Calculated properties

Within DFT-r2SCAN, Sc2Pd3Si2 in Pbam is found to have a shear modulus of 77.1 GPa, a Young's modulus of 197 GPa, a Poisson ratio of 0.28, a density of 6.85 g/cm³, a hydrostatic bulk modulus of 147 GPa and a universal anisotropy index of 0.20.
Within DFT-r2SCAN, monoclinic Cu2HfS2Se in C2/m, No. 12 is found to have a shear modulus of 23.8 GPa, a Young's modulus of 62.0 GPa, a Poisson ratio of 0.30, a density of 6.25 g/cm³, a hydrostatic bulk modulus of 46.0 GPa and a universal anisotropy index of 1.2.
Within r²SCAN+rVV10, Zn4Sb3Te in I-42m is found to have a shear modulus of 4 GPa and a Young's modulus of 11 GPa.
Within DFT-r2SCAN, tetragonal Ba2PbGe2 (barium lead germanide) in P4/mbm, No. 127 is found to have a shear modulus of 20 GPa and a Young's modulus of 51 GPa.
Within DFT-r2SCAN, orthorhombic LuTc2AlC (lutetium technetium aluminum carbide) in Cmcm, No. 63 is found to have a shear modulus of 67 GPa and a Young's modulus of 176 GPa.
Within DFT-r2SCAN, rhombohedral LaPtAl4Ge2 (lanthanum platinum aluminum germanide) in R-3m, No. 166 is found to have a shear modulus of 55.1 GPa, a Young's modulus of 138 GPa, a Poisson ratio of 0.25, a density of 5.95 g/cm³, a hydrostatic bulk modulus of 92.4 GPa and a universal anisotropy index of 0.32.
Within DFT-r2SCAN, MnAl2 in C2/c is found to have a shear modulus of 72.2 GPa, a Young's modulus of 173 GPa, a Poisson ratio of 0.20, a density of 4.27 g/cm³, a hydrostatic bulk modulus of 95.8 GPa and a universal anisotropy index of 0.59.
Within DFT-r2SCAN, Co3Si4 in C2/m is found to have a shear modulus of 77.4 GPa, a Young's modulus of 202 GPa, a Poisson ratio of 0.30, a density of 5.54 g/cm³, a hydrostatic bulk modulus of 171 GPa and a universal anisotropy index of 0.43.
Ba4NiSe3 in I4/mmm was studied in r²SCAN+rVV10, where its shear modulus equals 22 GPa and its Young's modulus equals 54 GPa.
When PrMn2Si2 (I4/mmm) is measured, the density is 5.94 g/cm³ (ThCr2Si2 type, powder, 293 K, from lattice constants, neutron diffraction). PrMn2Si2 in I4/mmm was studied in DFT-r2SCAN, where its shear modulus equals 68.9 GPa, its Young's modulus equals 165 GPa, its Poisson ratio equals 0.20, its density equals 5.65 g/cm³, its hydrostatic bulk modulus equals 89.9 GPa and its universal anisotropy index equals 0.08.
Within DFT-r2SCAN, orthorhombic Hf2ZrNi4Si4 (hafnium zirconium nickel silicide) in Immm, No. 71 is found to have a shear modulus of 122 GPa and a Young's modulus of 301 GPa.
Measurements on O12P3RbSn2 (R-3) find a density of 4.187 g/cm³ (NASICON type, single crystal, 298 K, X-ray density, single-crystal X-ray diffraction). Within DFT-r2SCAN, rhombohedral O12P3RbSn2 in R-3, No. 148 is found to have a shear modulus of 54.1 GPa, a Young's modulus of 125 GPa, a Poisson ratio of 0.16, a density of 4.18 g/cm³, a hydrostatic bulk modulus of 57.7 GPa and a universal anisotropy index of 0.50.
Within r²SCAN+rVV10, Ag3ZrTe4 in P-43m is found to have a shear modulus of 4 GPa and a Young's modulus of 12 GPa.
Within DFT-r2SCAN, monoclinic Hf3TaB4 (hafnium tantalum boride) in Pm, No. 6 is found to have a shear modulus of 187 GPa, a Young's modulus of 439 GPa, a Poisson ratio of 0.17, a density of 12.7 g/cm³, a hydrostatic bulk modulus of 222 GPa and a universal anisotropy index of 0.13.
Within DFT-r2SCAN, orthorhombic Hf-Rh-Pd-Cu compound HfRhPdCu in Pmmm, No. 47 is found to have a shear modulus of 87.6 GPa, a Young's modulus of 229 GPa, a Poisson ratio of 0.31, a density of 12.6 g/cm³, a hydrostatic bulk modulus of 195 GPa and a universal anisotropy index of 0.38.
Within DFT-r2SCAN, tetragonal Ir-Hf-Ga compound Ir2HfGa in I4/mmm, No. 139 is found to have a shear modulus of 98.5 GPa, a Young's modulus of 259 GPa, a Poisson ratio of 0.32, a density of 16.9 g/cm³, a hydrostatic bulk modulus of 236 GPa and a universal anisotropy index of 0.63.
orthorhombic Sr-Ni-Rh-Ga compound Sr2NiRhGa4 in Amm2, No. 38 was studied in DFT-r2SCAN, where its shear modulus equals 33.0 GPa, its Young's modulus equals 84.3 GPa, its Poisson ratio equals 0.28, its density equals 6.18 g/cm³, its hydrostatic bulk modulus equals 60.4 GPa and its universal anisotropy index equals 0.72.
orthorhombic BGa3O6 in Pnma, No. 62 was studied in DFT-r2SCAN, where its shear modulus equals 96 GPa and its Young's modulus equals 251 GPa.
monoclinic Ba3ZnMo2O9 (barium zinc molybdenum oxide) in C2, No. 5 was studied in r²SCAN+U, where its shear modulus equals 65.3 GPa, its Young's modulus equals 169 GPa, its Poisson ratio equals 0.30, its density equals 6.66 g/cm³, its hydrostatic bulk modulus equals 139 GPa and its universal anisotropy index equals 0.49.
Within DFT-r2SCAN, NbMn3Os2 in C2/m is found to have a shear modulus of 69 GPa and a Young's modulus of 183 GPa.
Experimentally, EuOBr (P4/nmm) has a density of 6.67 g/cm³. Within r²SCAN+rVV10, tetragonal europium(III) oxybromide (EuOBr) in P4/nmm, No. 129 is found to have a shear modulus of 27.3 GPa, a Young's modulus of 66.6 GPa, a Poisson ratio of 0.22, a density of 6.71 g/cm³, a hydrostatic bulk modulus of 24.5 GPa and a universal anisotropy index of 3.8.
Within DFT-r2SCAN, hexagonal LaHfB4 (lanthanum hafnium boride) in P6/mmm, No. 191 is found to have a shear modulus of 176 GPa, a Young's modulus of 398 GPa, a Poisson ratio of 0.13, a density of 8.51 g/cm³, a hydrostatic bulk modulus of 180 GPa and a universal anisotropy index of 0.01.
Rh4PdAl5 in P4/mmm was studied in DFT-r2SCAN, where its shear modulus equals 99.7 GPa, its Young's modulus equals 257 GPa, its Poisson ratio equals 0.29, its density equals 8.07 g/cm³, its hydrostatic bulk modulus equals 203 GPa and its universal anisotropy index equals 0.30.
MnFeAl2 in I4/mmm was studied in DFT-r2SCAN, where its shear modulus equals 69.9 GPa, its Young's modulus equals 175 GPa, its Poisson ratio equals 0.25, its density equals 5.11 g/cm³, its hydrostatic bulk modulus equals 119 GPa and its universal anisotropy index equals 3.0.
monoclinic Pd-Zn compound Pd3Zn8 in C2/m, No. 12 was studied in DFT-r2SCAN, where its shear modulus equals 39.2 GPa, its Young's modulus equals 107 GPa, its Poisson ratio equals 0.37, its density equals 9.14 g/cm³, its hydrostatic bulk modulus equals 133 GPa and its universal anisotropy index equals 5.6.
Within DFT-r2SCAN, tetragonal Ta-Ni-Al compound TaNi2Al5 in I4/mmm, No. 139 is found to have a shear modulus of 97 GPa and a Young's modulus of 241 GPa.
Within DFT-r2SCAN, orthorhombic DyCr6Ge6 (dysprosium chromium germanide) in Amm2, No. 38 is found to have a shear modulus of 80.1 GPa, a Young's modulus of 182 GPa, a Poisson ratio of 0.14, a density of 7.37 g/cm³, a hydrostatic bulk modulus of 78.9 GPa and a universal anisotropy index of 0.26.
Within DFT-r2SCAN, Sr2Zn3In in Cm is found to have a shear modulus of 22.9 GPa, a Young's modulus of 57.2 GPa, a Poisson ratio of 0.25, a density of 5.33 g/cm³, a hydrostatic bulk modulus of 36.6 GPa and a universal anisotropy index of 0.34.
Within DFT-r2SCAN, Hf2SiB in I41md is found to have a shear modulus of 135 GPa and a Young's modulus of 326 GPa.
hexagonal BFe6Ge2 in P-62m, No. 189 was studied in DFT-r2SCAN, where its shear modulus equals 85.7 GPa, its Young's modulus equals 222 GPa, its Poisson ratio equals 0.30, its density equals 7.97 g/cm³, its hydrostatic bulk modulus equals 181 GPa and its universal anisotropy index equals 0.25.
orthorhombic hafnium carbodiimide (Hf(CN2)2) in Pbcn, No. 60 was studied in r²SCAN+rVV10, where its shear modulus equals 19 GPa and its Young's modulus equals 51 GPa.
Within DFT-r2SCAN, tetragonal LaRu4B4 (lanthanum ruthenium boride) in P42/n, No. 86 is found to have a shear modulus of 105 GPa and a Young's modulus of 273 GPa.